[PBE+D3(BJ)] Sc3SbTe6 (R3m, no. 160): cell volume (hexagonal axes, 30 atoms) = 876.4 Å³, volume per atom = 29.21 Å³
[GGA-PBEsol] CdZnSe2 (R3m, no. 160): unit-cell volume (hexagonal axes) = 303.2 Å³, number of formula units Z = 3